First-principles data

CsRbLiInCl₆ (No. 216)
functional: LDA
unit-cell volume (Z = 4): 972.2 Å³

Li$_{2}$ZrF$_{6}$ (P$\bar{3}$1m)
functional: vdW-DF3-opt2
unit cell volume (9 atoms): 99.63 Å³
volume per atom: 11.07 Å³

NaSr$_{3}$TaO$_{6}$ (R$\bar{3}$c)
functional: r2SCAN
unit-cell volume (hexagonal axes, 66 atoms): 961.0 Å³

In$_{5}$SbSe$_{9}$ (P31m)
functional: SCAN+rVV10
volume of the unit cell (15 atoms): 394.5 Å³

Hf$_{6}$Sn$_{2}$As (P$\bar{6}$2m)
functional: PET-MAD-S 1.6 (machine-learned potential)
unit cell volume: 189.4 Å³
number of atoms in the cell: 9

CdP2H6I2 (Cmc21)
functional: r2SCAN+rVV10
cell volume V (44 atoms): 894.1 Å³

GeSi4C5 (P3m1)
functional: PET-OMat-S (machine-learned potential)
volume of the unit cell: 108.2 Å³
number of atoms in the cell: 10
volume per atom: 10.82 Å³

LuHBr (R$\bar{3}$m)
functional: r2SCAN+rVV10
cell volume V (hexagonal axes): 334.6 Å³
number of formula units Z: 6

Hf2InGa (P4/mmm)
functional: r2SCAN
unit cell volume: 78.70 Å³
number of atoms in the cell: 4
volume per atom: 19.68 Å³

In$_{2}$GaAl$_{2}$P$_{5}$ (I$\bar{4}$m2)
functional: r2SCAN
unit cell volume (20 atoms): 447.8 Å³

Ni$_{2}$CuSn$_{4}$ (R$\bar{3}$m)
functional: vdW-DF3-opt2
cell volume V (hexagonal axes): 395.8 Å³
number of formula units Z: 3

SrSiOS$_{2}$ (P2$_{1}$2$_{1}$2$_{1}$)
functional: r2SCAN
volume of the unit cell: 419.6 Å³
number of formula units Z: 4
volume per atom: 20.98 Å³

WMoS$_{2}$Se$_{2}$ (P3m1)
functional: rev-vdW-DF2
volume of the unit cell: 116.3 Å³
number of formula units Z: 1

BaCu$_{2}$O$_{2}$ (I4$_{1}$/amd)
functional: PBEsol
unit cell volume (20 atoms): 321.7 Å³

Au$_{2}$In (P6$_{3}$/mmc)
functional: SevenNet-0 (machine-learned potential)
unit cell volume (6 atoms): 118.2 Å³

Zr$_{2}$ZnIn (P4/mmm)
functional: r2SCAN
volume of the conventional unit cell (Z = 1): 80.36 Å³
volume per atom: 20.09 Å³